Simulation summary

1. V<sub>2</sub>TlRbCl<sub>8</sub> (space group R-3, No. 148): r2SCAN+U+rVV10 mean atomic volume 29.6 Å^3/atom